DFT results

| Formula | Symmetry | Case | Functional | Remark | Result |
|---|---|---|---|---|---|
| La2NiVO6 | R-3 | at 1.5 GPa | DFT (PBEsol) | - | calculated band gap 0.00 eV |
| Ta2CoB2 | P4/mbm, no. 127 | - | DFT (r2SCAN) | - | electric field gradient V_zz at Ta -9.43 ×10²¹ V/m²; EFG asymmetry parameter η at the Ta site 0.75; magnitude of e²qQ/h at the Ta site 723 MHz; highest NQR transition frequency for Ta 146 MHz; electric field gradient V_zz at Co -1.40 ×10²¹ V/m²; EFG asymmetry parameter η at the Co site 0.00 |
| Ba6Ge2NF | P21/c, no. 14 | holes | r2SCAN+SOC | The undoped crystal's own electrons and holes change the coefficient by 10 μV/K or more up to 10¹⁸ per cm³ at 600 K and up to 10¹⁹ at 900 K, and the second set's often at heavier doping and lower temperature too. Those values hang on the gap, and on giving electrons and holes the same relaxation time. r2SCAN usually makes a gap too narrow. HSE06 gives these bands a gap of 0.78 eV | thermopower S with 1e+18 carriers/cm³ at room temperature 606 μV/K; thermopower S with 1e+19 carriers/cm³ at room temperature 409 μV/K; thermopower S with 1e+20 carriers/cm³ at room temperature 220 μV/K; thermopower S with 1e+21 carriers/cm³ at room temperature 75 μV/K |
| o-hafnium oxide | Pca21, no. 29 | lanthanum-on-hafnium substitution | hybrid DFT (HSE06) | the host may rearrange around La_Hf(+1) | (+/0) thermodynamic transition level above the valence band edge 0.59 eV; (+/0) thermodynamic transition level below the conduction band edge 5.50 eV |
| MgB2C2 | Pnnm, no. 58 | - | a learned potential, on a structure that the potential relaxed and DFT didn't | - | V_MLIP (MLIP-relaxed geometry, not DFT-relaxed) 9.10 Å3/atom; ΔE_f with both energy and relaxation from an ML potential instead of DFT -0.235 eV/atom; MLIP energy above competing phases (MLIP-relaxed structure, no DFT relaxation) -133 meV atom⁻¹ |
| SrMnHfN3 | P21/m | - | r2SCAN+U and HSE06 | - | static relative permittivity 31.7 |
| Al3Si2AsS2 | P3m1, no. 156 | - | hybrid DFT (HSE06) | - | calculated smallest valence-to-conduction band separation at the same k-point 1.43 eV; calculated SOC-corrected band gap 1.25 eV; mass density 2.52 g/cm^3; energy above the convex hull of competing phases 47 meV atom⁻¹ |
| a-Ta-Ba-Ge-O (cation ratio Ta:Ba:Ge = 75:13:12) | - | - | r2SCAN+rVV10 | a learned potential made the glass | harmonic specific heat at 100 K 0.137 J g⁻¹ K⁻¹; harmonic specific heat at 150 K 0.196 J g⁻¹ K⁻¹; harmonic specific heat at 200 K 0.242 J g⁻¹ K⁻¹; harmonic specific heat at 250 K 0.277 J g⁻¹ K⁻¹; harmonic specific heat at room temperature 0.303 J g⁻¹ K⁻¹; harmonic specific heat at 400 K 0.338 J g⁻¹ K⁻¹ |
| SiSe2(010) with an Al4CO4(010) overlayer | - | - | r2SCAN+rVV10 with HSE06 band edges | - | ΔE_v (Al4CO4 relative to SiSe2) -1.34 eV; ΔE_c (Al4CO4 relative to SiSe2) 1.21 eV |
| La3YO6 | Ia-3, no. 206 | self-trapped hole (STH) | DFT (r2SCAN) | - | E_trap 0.32 eV; E_t − E_v 1.36 eV; lattice distortion energy 1.04 eV |
| In5As3S3 | Pmm2, no. 25 | - | r2SCAN+SOC | The undoped crystal's own electrons and holes change the coefficient by 10 μV/K or more up to 10¹⁸ per cm³ at 900 K, and the second set's often at heavier doping and lower temperature too. Those values hang on the gap, and on giving electrons and holes the same relaxation time. r2SCAN usually makes a gap too narrow. HSE06 gives these bands a gap of 0.98 eV | σ_a/τ (undoped, 600 K) 0.0093 ×10¹⁸ per Ω m s; σ_a/τ (undoped, 900 K) 0.13 ×10¹⁸ per Ω m s; σ_bb/τ at zero doping and T = 600 K 0.0035 ×10¹⁸ per Ω m s; σ_bb/τ at zero doping and T = 900 K 0.052 ×10¹⁸ per Ω m s; c-axis electrical conductivity per relaxation time σ/τ of the undoped material at 600 K 0.0045 ×10¹⁸ per Ω m s; c-axis electrical conductivity per relaxation time σ/τ of the undoped material at 900 K 0.067 ×10¹⁸ per Ω m s |
| Zr3Pd4Bi4 | I-42m | - | r2SCAN+SOC | The undoped crystal's own electrons and holes change the coefficient by 10 μV/K or more up to 10¹⁹ per cm³ at 600 K and up to 10²⁰ at 900 K, and the second set's often at heavier doping and lower temperature too. Those values, of which some even have their sign reversed, hang on the gap, and on giving electrons and holes the same relaxation time. HSE06 gives these bands a gap of 0.54 eV | undoped Seebeck coefficient at room temperature -217 μV/K; undoped Seebeck coefficient at 600 K -114 μV/K; undoped Seebeck coefficient at 900 K -107 μV/K |